First-principles data

hybrid DFT (HSE06) gives C₁₂H₁₀MnN₄O₁₀ in C2/c a theoretical min. direct gap of 2.85 eV.
hybrid DFT (HSE06) gives C₁₆H₁₆O₃ in P-1 a theoretical min. direct gap of 4.52 eV and a theoretical SOC-corrected band gap of 4.49 eV.
DFT (r2SCAN) gives LaGdZn2Sb2O2 in P4mm a theoretical min. direct gap of 0.41 eV and a theoretical SOC-corrected band gap of 0.19 eV.
hybrid DFT (HSE06) predicts that Zn₃TeSe₂ in Cc has a theoretical min. direct gap of 2.21 eV and a theoretical SOC-corrected band gap of 2.02 eV.
r2SCAN+rVV10 gives Cs2ThTe3 in C2/m a theoretical min. direct gap of 2.41 eV and a theoretical SOC-corrected band gap of 2.19 eV.
r2SCAN+rVV10 predicts that Tl₃AsS₃ in R3m has a theoretical min. direct gap of 1.15 eV.
hybrid DFT (HSE06) predicts that C6H14Cl2CuN6O4 in P21/c has a theoretical min. direct gap of 4.02 eV.
hybrid DFT (HSE06) predicts that Rb₃FeS₃ in Cmce has a theoretical min. direct gap of 2.80 eV.
hybrid DFT (HSE06) gives C₂₄H₂₀Br₂N₂O₄ in P-1 a theoretical min. direct gap of 5.08 eV and a theoretical SOC-corrected band gap of 4.97 eV.
HSE06+D3 predicts that HgSO3F2 in P21/c has a theoretical min. direct gap of 3.59 eV, a theoretical SOC-corrected band gap of 3.41 eV, a ρ_calc of 5.66 g/cm^3 and a formation energy ΔEcp relative to the most competing phases of 9 meV atom⁻¹.
GW (G0W0 from r2SCAN) predicts that ScInSe₃ in Cmc2₁ has a theoretical min. direct gap of 2.07 eV, a Z_VBM of 0.76, a Z_CBM of 0.77, a theoretical SOC-corrected band gap of 1.64 eV and a theoretical direct band gap with SOC of 2.01 eV.
hybrid DFT (HSE06) predicts that RbKAgBi in Amm2 has a theoretical min. direct gap of 1.47 eV, a theoretical SOC-corrected band gap of 1.00 eV and a theoretical direct band gap with SOC of 1.24 eV.
hybrid DFT (HSE06) predicts that ZnBe₃Se₄ in I-42m has a theoretical min. direct gap of 3.54 eV and a theoretical SOC-corrected band gap of 3.39 eV.
hybrid DFT (HSE06) predicts that HgZnCl2 in I4/mcm has a theoretical min. direct gap of 1.10 eV, a theoretical SOC-corrected band gap of 0.85 eV and a theoretical direct band gap with SOC of 1.05 eV.
hybrid DFT (HSE06) predicts that Si₇As₅ in P2/m has a theoretical min. direct gap of 1.82 eV.
hybrid DFT (HSE06) gives monoclinic LaTaO4 in P21/c a theoretical min. direct gap of 5.17 eV.
hybrid DFT (HSE06) predicts that GeAs₂Se₃ in P4₁2₁2 has a theoretical min. direct gap of 1.85 eV and a theoretical SOC-corrected band gap of 1.56 eV.
hybrid DFT (HSE06) predicts that C9H11ClN2O in P-1 has a theoretical min. direct gap of 3.69 eV and a theoretical SOC-corrected band gap of 3.67 eV.
hybrid DFT (HSE06) gives CsPt₂Se₃ in R-3m a theoretical min. direct gap of 1.76 eV, a theoretical SOC-corrected band gap of 1.59 eV and a theoretical direct band gap with SOC of 1.59 eV.
hybrid DFT (HSE06) predicts that AgAlGeTe4 in I-4 has a theoretical min. direct gap of 1.75 eV, a theoretical SOC-corrected band gap of 0.85 eV and a theoretical direct band gap with SOC of 1.46 eV.
hybrid DFT (HSE06) predicts that Cs₂Pb(OH)₆ in R-3 has a theoretical min. direct gap of 3.93 eV, a theoretical SOC-corrected band gap of 3.86 eV and a theoretical direct band gap with SOC of 3.92 eV.
hybrid DFT (HSE06) predicts that Sr2Si5N8 in Cc has a theoretical min. direct gap of 4.86 eV. In experiments on Sr2Si5N8 (Pmn21), the optical gap is 4.4 eV (approximate, reflection spectrum).
hybrid DFT (HSE06) predicts that Ca₃Ag₂Si₄O₁₄ in C2/c has a theoretical min. direct gap of 2.52 eV and a theoretical SOC-corrected band gap of 2.47 eV.
r2SCAN+U predicts that Ca₂MgV₄Si₈O₂₂F₂ in C2/m has a theoretical min. direct gap of 2.55 eV.